VFeSb (P63/mmc) by PBEsol+DMFT → electronic heat capacity coefficient γ 22.404 mJ/(mol K²)
Nb₅Pt (Cmmm) by PBEsol+DMFT → electronic heat capacity coefficient γ 10.884 mJ/(mol K²)
Hf₂Nb₂C₃N (Pmmm) by PBEsol+DMFT → electronic heat capacity coefficient γ 4.544 mJ/(mol K²)
TiNiGe (Pnma) by PBEsol+DMFT → electronic heat capacity coefficient γ 0.963 mJ/(mol K²)
CoPdNi3 (R3m), (11-20) surface, 3.8 Å film by PBEsol+DMFT → electronic heat capacity coefficient γ 195.00 mJ/(mol K²)
Y2Co2In (Immm), on the lattice of Y2Ir2In by PBEsol+DMFT → electronic heat capacity coefficient γ 19.495 mJ/(mol K²)
RuPd₄IrSi₃ (Amm2) by PBEsol+DMFT → electronic heat capacity coefficient γ 14.670 mJ/(mol K²)
Mo₂O₃ (R3̄c), +2% uniaxial strain along [11-20] by PBEsol+DMFT → electronic heat capacity coefficient γ 1.195 mJ/(mol K²)
μ-Ta₇Co₆, -1% biaxial strain in the (0001) plane by PBEsol+DMFT → electronic heat capacity coefficient γ 39.44 mJ/(mol K²)
CaLaCo₄As₄ (P4/mmm) by PBEsol+DMFT → electronic heat capacity coefficient γ 66.96 mJ/(mol K²)
Ca₂Co₂SiN (Immm), -1.5% biaxial strain in the (010) plane by PBEsol+DMFT → electronic heat capacity coefficient γ 11.034 mJ/(mol K²)
Hf2MoSiC4 (P3m1), P3m1 order with 20% unlike pairs by PBEsol+DMFT → electronic heat capacity coefficient γ 8.504 mJ/(mol K²)
Ti₂H₃Br₃ (Amm2) by PBEsol+DMFT → electronic heat capacity coefficient γ 30.320 mJ/(mol K²)
Sc₂TiMnSi₂(001) surface (P4̄m2), 7.0 Å film by PBEsol+DMFT → electronic heat capacity coefficient γ 37.080 mJ/(mol K²)
VO₂ (P6₃mc) by PBEsol+DMFT → electronic heat capacity coefficient γ 32.16 mJ/(mol K²)
L12 TaRh₃ (Pm3̄m), -2.4% uniaxial strain along [110] by PBEsol+DMFT → electronic heat capacity coefficient γ 5.208 mJ/(mol K²)
CaCo₂GeP (I4mm), on the lattice of SrCo2GeP by PBEsol+DMFT → electronic heat capacity coefficient γ 7.605 mJ/(mol K²)
Ba₂IrRhNb₂F₂ (P4̄m2), on the lattice of Ba2IrRhSb2F2 by PBEsol+DMFT → electronic heat capacity coefficient γ 25.640 mJ/(mol K²)
HfV₂S₄Se₂ (P3̄m1), on the lattice of HfZr2S4Se2 by PBEsol+DMFT → electronic heat capacity coefficient γ 122.40 mJ/(mol K²)
VZr₂Se₂S₄ (C2/m) by PBEsol+DMFT → electronic heat capacity coefficient γ 45.216 mJ/(mol K²)
ZrIr₂Co (P4/mmm), -3.6% biaxial strain in the (100) plane by PBEsol+DMFT → electronic heat capacity coefficient γ 10.480 mJ/(mol K²)
NiTeBr (P1̄) by PBEsol+DMFT → electronic heat capacity coefficient γ 6.723 mJ/(mol K²)
CaVMnP₂ (I4̄m2) by PBEsol+DMFT → electronic heat capacity coefficient γ 34.835 mJ/(mol K²)
MgTi₂Pt₂ (Immm) by PBEsol+DMFT → electronic heat capacity coefficient γ 26.170 mJ/(mol K²)